HSE06 with spin–orbit coupling gives holes in LaInOSe2 (P4/nmm) a S at carrier concentration 1e+18 cm⁻³ and T = 300 K of 459 μV K⁻¹, a S at carrier concentration 1e+19 cm⁻³ and T = 300 K of 266 μV K⁻¹, a S at carrier concentration 1e+20 cm⁻³ and T = 300 K of 108 μV K⁻¹ and a S at carrier concentration 1e+21 cm⁻³ and T = 300 K of 53 μV K⁻¹.
r²SCAN gives a disordered solid solution of Y0.733Ba0.267Si (Cmcm) a heat of formation of -0.67 eV per atom.